ScAlO3 (R-3, rhombohedral) by r²SCAN => vibrational free energy (50 K) 79 meV/atom, vibrational free energy (100 K) 78 meV/atom, vibrational free energy (200 K) 74 meV/atom, vibrational free energy (298 K) 63 meV/atom, vibrational free energy (600 K) -4 meV/atom, vibrational free energy (1000 K) -147 meV/atom
CoTi(PO4)2 (P-1, triclinic) by r²SCAN+U => vibrational free energy (50 K) 92 meV/atom, vibrational free energy (100 K) 91 meV/atom, vibrational free energy (200 K) 84 meV/atom, vibrational free energy (298 K) 72 meV/atom, vibrational free energy (600 K) 1 meV/atom, vibrational free energy (1000 K) -143 meV/atom
Ag2CuSbS4 (I-42m, tetragonal) by r²SCAN => vibrational free energy (50 K) 29 meV/atom, vibrational free energy (100 K) 23 meV/atom, vibrational free energy (200 K) -1 meV/atom, vibrational free energy (298 K) -35 meV/atom, vibrational free energy (600 K) -183 meV/atom, vibrational free energy (1000 K) -439 meV/atom
In2TeSe (P-6m2) by r²SCAN+rVV10 => vibrational free energy (50 K) 20 meV/atom, vibrational free energy (100 K) 13 meV/atom, vibrational free energy (200 K) -15 meV/atom, vibrational free energy (298 K) -55 meV/atom, vibrational free energy (600 K) -222 meV/atom, vibrational free energy (1000 K) -502 meV/atom
InCrF4 (C2/c, monoclinic) by r²SCAN+U => vibrational free energy (50 K) 48 meV/atom, vibrational free energy (100 K) 44 meV/atom, vibrational free energy (200 K) 29 meV/atom, vibrational free energy (298 K) 4 meV/atom, vibrational free energy (600 K) -111 meV/atom, vibrational free energy (1000 K) -320 meV/atom
Mg2ZnP2 (P3m1, trigonal) by r²SCAN => vibrational free energy (50 K) 40 meV/atom, vibrational free energy (100 K) 37 meV/atom, vibrational free energy (200 K) 23 meV/atom, vibrational free energy (298 K) -2 meV/atom, vibrational free energy (600 K) -118 meV/atom, vibrational free energy (1000 K) -332 meV/atom
K2Al(SO4)F3 (Pbcn) by r²SCAN => vibrational free energy (50 K) 74 meV/atom, vibrational free energy (100 K) 72 meV/atom, vibrational free energy (200 K) 61 meV/atom, vibrational free energy (298 K) 42 meV/atom, vibrational free energy (600 K) -49 meV/atom, vibrational free energy (1000 K) -224 meV/atom
ordered Mg0.5Zn0.5Te (Pna2_1, orthorhombic) by r²SCAN+rVV10 => vibrational free energy (50 K) 25 meV/atom, vibrational free energy (100 K) 19 meV/atom, vibrational free energy (200 K) -5 meV/atom, vibrational free energy (298 K) -41 meV/atom, vibrational free energy (600 K) -194 meV/atom, vibrational free energy (1000 K) -457 meV/atom
NbOF3 (Cmcm, orthorhombic) by r²SCAN+rVV10 => vibrational free energy (50 K) 60 meV/atom, vibrational free energy (100 K) 58 meV/atom, vibrational free energy (200 K) 46 meV/atom, vibrational free energy (298 K) 26 meV/atom, vibrational free energy (600 K) -72 meV/atom, vibrational free energy (1000 K) -258 meV/atom
Ti4GeC3 MAX phase by r²SCAN => vibrational free energy (50 K) 73 meV/atom, vibrational free energy (100 K) 72 meV/atom, vibrational free energy (200 K) 65 meV/atom, vibrational free energy (298 K) 52 meV/atom, vibrational free energy (600 K) -25 meV/atom, vibrational free energy (1000 K) -180 meV/atom
TaRuSb (F-43m) by r²SCAN => vibrational free energy (50 K) 31 meV/atom, vibrational free energy (100 K) 28 meV/atom, vibrational free energy (200 K) 11 meV/atom, vibrational free energy (298 K) -18 meV/atom, vibrational free energy (600 K) -148 meV/atom, vibrational free energy (1000 K) -380 meV/atom
Sc3SnB (Pm-3m, cubic) by r²SCAN => vibrational free energy (50 K) 45 meV/atom, vibrational free energy (100 K) 43 meV/atom, vibrational free energy (200 K) 28 meV/atom, vibrational free energy (298 K) 4 meV/atom, vibrational free energy (600 K) -109 meV/atom, vibrational free energy (1000 K) -318 meV/atom
Cu2AlBSe4 (I-4, tetragonal) by r²SCAN => vibrational free energy (50 K) 41 meV/atom, vibrational free energy (100 K) 37 meV/atom, vibrational free energy (200 K) 20 meV/atom, vibrational free energy (298 K) -6 meV/atom, vibrational free energy (600 K) -129 meV/atom, vibrational free energy (1000 K) -350 meV/atom
BaMn2O4 (P21/m) by r²SCAN+U => vibrational free energy (50 K) 60 meV/atom, vibrational free energy (100 K) 58 meV/atom, vibrational free energy (200 K) 48 meV/atom, vibrational free energy (298 K) 30 meV/atom, vibrational free energy (600 K) -64 meV/atom, vibrational free energy (1000 K) -243 meV/atom
Li2ZnGeS4 (Pc) by r²SCAN => vibrational free energy (50 K) 47 meV/atom, vibrational free energy (100 K) 44 meV/atom, vibrational free energy (200 K) 31 meV/atom, vibrational free energy (600 K) -100 meV/atom, vibrational free energy (1000 K) -302 meV/atom
tetragonal YOF by r²SCAN => vibrational free energy (50 K) 55 meV/atom, vibrational free energy (100 K) 54 meV/atom, vibrational free energy (200 K) 44 meV/atom, vibrational free energy (298 K) 25 meV/atom, vibrational free energy (600 K) -69 meV/atom, vibrational free energy (1000 K) -252 meV/atom